DFT results

- Cs2KMoBr6 (Fm-3m): r2SCAN+rVV10 hole mass (harmonic mean over directions) 2.608 m_e, largest spin moment on one atom 2.505 μB
- CuAg3Br4 (P-43m): r2SCAN+D3(BJ) hole mass (harmonic mean over directions) 0.924 m_e
- HgCPN (P21/m): r2SCAN+rVV10 hole mass (harmonic mean over directions) 0.835 m_e, highest zone-centre vibration of the computed cell 2143 cm⁻¹
- Rb2NaTiOF5 (#107): r2SCAN (remark: doubtful) hole mass (harmonic mean over directions) 4.005 m_e
- LaInF6 (#148): PBEsol (remark: doubtful) hole mass (harmonic mean over directions) 1.516 m_e
- Ag2MgSnS4 (I-42m): MS-PBEl hole mass (harmonic mean over directions) 0.465 m_e
- ordered Cs0.5K0.25Rb0.25Mg0.5Cd0.5Sb (#42): r2SCAN hole mass (harmonic mean over directions) 0.425 m_e
- CaBeGe (F-43m): TASK hole mass (harmonic mean over directions) 0.371 m_e
- ordered Cs0.5Rb0.5LiCdTe2 (#21): TASK hole mass (harmonic mean over directions) 0.597 m_e
- COTe (R3m), +1% uniaxial strain along [11-20]: r2SCAN+D3(BJ) (remark: doubtful) hole mass (harmonic mean over directions) 1.529 m_e
- Sn3PtS7Te (#160), ε = +3% along [0001], all other strain components zero: r2SCAN hole mass (harmonic mean over directions) 0.919 m_e, energy relative to the unstrained cell 7.107 meV/atom, uniaxial stress, positive in tension 3.134 GPa
- ordered Ba0.5Sr0.5La2ZnO5 (#97): r2SCAN+D3(BJ)-ATM hole mass (harmonic mean over directions) 1.064 m_e, highest zone-centre vibration of the computed cell 638.9 cm⁻¹, energy of mixing from BaLa2ZnO5 and SrLa2ZnO5 in the I4/mcm structure 0.712 meV/atom